Computed values

CrO12P3TiZn in R3c was studied in r2SCAN+U, where its unit cell volume (hexagonal axes, Z = 6) equals 1288 Å³.
HfTa in P4/nmm was studied in r²SCAN, where its unit cell volume equals 80.64 Å³ and its number of formula units Z equals 2.
Within PBE, ordered In0.5Ga0.5As0.75Sb0.25 in Amm2 is found to have a unit cell volume of 452.1 Å³ and a number of atoms in the cell of 16.
AlAsGaSb in P3m1 was studied in mBEEF, where its unit cell volume equals 103.4 Å³ and its number of formula units Z equals 1.
Within MACE-MPA-0+D3(BJ) (machine-learned potential), HfO8SiSn2 in Immm is found to have a unit cell volume (24 atoms) of 270.8 Å³.
Within PBE, Sb4Si3O12 in I-43d is found to have a unit cell volume of 1140 Å³, a number of formula units Z of 4 and a volume per atom of 15.00 Å³.
Within GAM, Cs2Li2Se4Zr in C222 is found to have a unit cell volume of 622.8 Å³ and a number of formula units Z of 2.
Within r2SCAN+rVV10, tetragonal O4TiZn2 is found to have a unit cell volume (Z = 4) of 299.0 Å³ and a volume per atom of 10.68 Å³.
Within r2SCAN+rVV10, CuLi2 in Ibam is found to have a unit cell volume (Z = 12) of 591.8 Å³.
Within r2SCAN+rVV10, Ba2CuO4 in I4/mmm is found to have a unit cell volume of 205.0 Å³ and a number of atoms in the cell of 14.
Within PET-OMAD-S (machine-learned potential), CsHS in P21/m is found to have a unit cell volume of 176.4 Å³ and a number of atoms in the cell of 6.
In2GaSb3 in P3m1 was studied in r²SCAN, where its unit cell volume equals 198.8 Å³, its number of formula units Z equals 1 and its volume per atom equals 33.13 Å³.
Within PBEsol, Hf3VO8 in C2/m is found to have a unit cell volume (24 atoms) of 282.4 Å³.
Within r²SCAN, BiLuNi2 in F-43m is found to have a unit cell volume (16 atoms) of 284.2 Å³.
Within r²SCAN, MnRuSi2 in P4/mmm is found to have a unit cell volume (4 atoms) of 45.92 Å³.
Within PET-OMAD-S (machine-learned potential), N2ScZr in P4/mmm is found to have a unit cell volume (4 atoms) of 45.70 Å³.
MoO3Y in Pnma was studied in r2SCANh, where its unit cell volume equals 242.4 Å³ and its number of atoms in the cell equals 20.
Pt3PdSi4 in Pm was studied in PBE, where its unit cell volume equals 122.3 Å³ and its number of atoms in the cell equals 8.
AlBa2NbO6 in Fm-3m was studied in SOGGA, where its unit cell volume (40 atoms) equals 496.0 Å³ and its volume per atom equals 12.40 Å³.
Au2CaIn in Fm-3m was studied in PBEsol, where its unit cell volume equals 330.3 Å³ and its number of formula units Z equals 4.
Within PBE, Co2CuTa in P4/mmm is found to have a unit cell volume (4 atoms) of 50.83 Å³ and a volume per atom of 12.71 Å³.
Within HSE06, AlAu2Y in Fm-3m is found to have a unit cell volume of 313.1 Å³, a number of atoms in the cell of 16 and a volume per atom of 19.57 Å³.
Within SCAN+rVV10, As3NbSc2 in I4/mmm (remark: doubtful: the cell isn't fully relaxed) is found to have a unit cell volume of 230.8 Å³, a number of formula units Z of 2 and a volume per atom of 19.23 Å³.
Within r²SCAN, WNiSi in Cmcm is found to have a unit cell volume of 290.9 Å³ and a number of atoms in the cell of 24.